When NiNa2S2 (Ibam) is calculated with HISS (remark: not the ground state; doubtful: it relaxed to a cell whose proportions differ from the given one's by over 8%), the volume of the unit cell (Z = 4) is 425.4 Å³. We ran PET-OMAD-S (machine-learned potential) on TaAlO4 (F-43m) and found that its unit-cell volume (24 atoms) is 571.0 Å³. We ran GGA-PBEsol on Sn3CGe2 (P-4m2) and found that its cell volume V is 285.1 Å³ and its number of formula units Z is 2. We ran revPBE on fluorite-type NiSi2 and found that its unit cell volume is 164.0 Å³ and its number of atoms in the cell is 12. We ran r²SCAN on Ti47CrIn16 (Cm) and found that its cell volume V (Z = 2) is 2340 Å³. We ran r²SCAN on spinel Rh2MgO4 and found that its cell volume is 624.4 Å³ and its number of formula units Z is 8. We ran r²SCAN on Fe8Zr3Ge (R3m) and found that its cell volume V (hexagonal axes) is 518.0 Å³ and its number of atoms in the cell is 36. We ran GGA-PBE on NiSr2O2Cl2 (I4/mmm) and found that its cell volume is 258.3 Å³ and its number of formula units Z is 2. We ran PET-MAD-S 1.6+D3(BJ) (machine-learned potential) on Ga2In2PSb2As (P1) and found that its conventional cell volume is 217.7 Å³, its number of formula units Z is 1 and its volume per atom is 27.22 Å³. We ran r²SCAN on Al2Ga8In (C2/m) and found that its cell volume is 432.5 Å³ and its number of atoms in the cell is 22. We ran r2SCAN+rVV10 on TiAg2Fr2S4 (P4_2/mcm) and found that its unit cell volume (Z = 2) is 505.4 Å³ and its volume per atom is 28.08 Å³. When Ni4AgCuSn2 (P4/mmm) is calculated with PET-OMat-S (machine-learned potential), the volume of the conventional unit cell is 112.1 Å³, the number of formula units Z is 1 and the volume per atom is 14.02 Å³. We ran SevenNet-l3i5 (machine-learned potential) on TaO2H (P4/mmm) and found that its cell volume V is 61.66 Å³ and its number of atoms in the cell is 4. We ran GGA-PBE on NiCu5 (R-3m) and found that its unit cell volume (hexagonal axes) is 255.1 Å³ and its number of formula units Z is 3. When cubic AlNaCs2F6 (Fm-3m) is calculated with PET-OMat-S (machine-learned potential), the cell volume (40 atoms) is 668.6 Å³. When GeSi3 (R3m) is calculated with GFN1-xTB (tight binding), the volume of the unit cell (hexagonal axes) is 270.4 Å³ and the number of formula units Z is 3. When PdCeF6 (P-31c) is calculated with r²SCAN, the cell volume V is 254.6 Å³, the number of formula units Z is 2 and the volume per atom is 15.91 Å³. When Ir7Fe (Fm-3m) is calculated with r²SCAN, the cell volume (Z = 4) is 450.6 Å³. When Si7C (Pmm2) is calculated with GFN1-xTB (tight binding), the conventional cell volume (8 atoms) is 150.4 Å³ and the volume per atom is 18.80 Å³. When tetragonal TiCaO3 perovskite is calculated with GGA-PBEsol, the unit cell volume is 221.8 Å³ and the number of atoms in the cell is 20. We ran r²SCAN on Pt3CoCu6Al2 (Cm) and found that its cell volume is 308.7 Å³ and its number of formula units Z is 2. We ran GGA-PBEsol on TiLi2Al (Fm-3m) and found that its unit cell volume is 231.6 Å³ and its number of atoms in the cell is 16. We ran r²SCAN on Cd4Te3Se (P63mc) and found that its conventional cell volume is 536.3 Å³, its number of formula units Z is 2 and its volume per atom is 33.52 Å³. When SnZn2Sc3 (P4/mmm) is calculated with r2SCAN+SOC, the unit cell volume (Z = 1) is 118.6 Å³. We ran LDA on BaGeC (Cmcm) and found that its volume of the unit cell (48 atoms) is 1116 Å³. When CuPt-ordered Ga2PAs (R3m) is calculated with MACE-MPA-0 (machine-learned potential), the volume of the conventional unit cell (hexagonal axes) is 266.5 Å³, the number of formula units Z is 3 and the volume per atom is 22.20 Å³. When K3HTe (Pm-3m) is calculated with r2SCAN+rVV10, the cell volume V is 148.2 Å³ and the number of atoms in the cell is 5. We ran r²SCAN on Fe2Co5 (C2/m) and found that its cell volume (Z = 2) is 157.1 Å³. We ran r²SCAN on Zn2Mn6ScGe4 (P6/mmm) and found that its unit-cell volume (13 atoms) is 191.2 Å³ and its volume per atom is 14.71 Å³. We ran r2SCAN+rVV10 on ZnMg2Te3 (Cc) and found that its cell volume V is 758.6 Å³ and its number of formula units Z is 4. We ran GGA-PBE on TiZrPb2O6 (I4mm) and found that its unit cell volume is 291.1 Å³, its number of atoms in the cell is 20 and its volume per atom is 14.56 Å³. When Be2F3I (Cm) is calculated with r2SCAN+D3(BJ), the volume of the conventional unit cell is 224.3 Å³ and the number of atoms in the cell is 12.